Calculated properties

Q: What does DFT (r2SCAN) give for V2Pt2S6TeSe (space group P1)?
A: The density of electronic states g(E) within roughly 0.4 eV on either side of the Fermi level is 0.243 states/eV per atom, the spin polarization near the Fermi level is 55.34 % and the max. atomic spin moment m_s is 1.226 Bohr magnetons.

Task: estimate the mTASK result for Cr4SbP7 (space group P1) (at 5 GPa).
Answer: density of electronic states g(E) within roughly 0.4 eV on either side of the Fermi level 0.313 states/eV per atom

Task: estimate the DFT (r2SCAN) result for In_Ge in Mn2CoGe (space group P4/mmm) (1 out of 8).
Answer: density of electronic states g(E) within roughly 0.4 eV on either side of the Fermi level 0.609 states/eV per atom, spin polarization near the Fermi level -34.87 %, total spin moment per cell 57.86 Bohr magnetons and max. atomic spin moment m_s 3.007 Bohr magnetons

Q: What does DFT (LDA) give for Ba3ZrRu2O9 (space group P63/mmc)?
A: The density of electronic states g(E) within roughly 0.4 eV on either side of the Fermi level is 0.483 states/eV per atom.

Task: estimate the rev-vdW-DF2 result for Ga2AlN2P (space group P6_3mc) ([1-100] axis strained uniaxially by -3%).
Answer: density of electronic states g(E) within roughly 0.4 eV on either side of the Fermi level 0.070 states/eV per atom, energy difference ΔE with respect to the unstrained lattice 6.219 meV per atom and σ (uniaxial, tension positive) -4.929 GPa

Q: What does r2SCAN+rVV10 give for neutral V_Nb in Nb2Cr3Al (space group R-3m) (24-atom supercell)?
A: The density of electronic states g(E) within roughly 0.4 eV on either side of the Fermi level is 0.749 states/eV per atom.

Task: estimate the rev-vdW-DF2 result for Zn_Nb in 1T-NbS2 (1 out of 9).
Answer: density of electronic states g(E) within roughly 0.4 eV on either side of the Fermi level 0.446 states/eV per atom

Task: estimate the DFT-PBEsol result for Ca2In4SiGe3 (space group Cm).
Answer: density of electronic states g(E) within roughly 0.4 eV on either side of the Fermi level 0.175 states/eV per atom, polycrystalline shear modulus in the Voigt-Reuss-Hill approximation 27.10 GPa, Young's modulus (Voigt–Reuss–Hill average) 69.02 GPa, maximum zone-centre phonon frequency ω_max of the modelled cell 281.8 1/cm, energy relative to the composition-weighted average of CaIn2Ge2 and CaIn2Si2 in their P-3m1 forms 0.386 meV per atom and ν (Hill average) 0.273

Q: What does DFT (r2SCAN) give for MnCoPd2Ni8 (space group P-1) (biaxially strained by +0.8% in the (001) plane)?
A: The density of electronic states g(E) within roughly 0.4 eV on either side of the Fermi level is 0.866 states/eV per atom, the spin polarization near the Fermi level is -65.27 %, the max. atomic spin moment m_s is 3.807 Bohr magnetons, the energy difference ΔE with respect to the unstrained lattice is 1.576 meV per atom and the average in-plane normal stress (+ tensile, − compressive) is 2.744 GPa.

Task: estimate the WC result for Mn3Co2Te6 (space group R-3).
Answer: density of electronic states g(E) within roughly 0.4 eV on either side of the Fermi level 0.784 states/eV per atom, spin polarization near the Fermi level -10.75 % and max. atomic spin moment m_s 3.200 Bohr magnetons

Task: estimate the DFT (LDA) result for NiPdSi4 (space group P4/mmm) (remark: doubtful).
Answer: density of electronic states g(E) within roughly 0.4 eV on either side of the Fermi level 0.304 states/eV per atom

Q: What does DFT-PBEsol give for neutral H_i in Ti8AlC4 (space group C2/m) (26-atom supercell) (remark: doubtful: it relaxed to a cell whose proportions differ from the given one's by over 8%)?
A: The density of electronic states g(E) within roughly 0.4 eV on either side of the Fermi level is 0.560 states/eV per atom.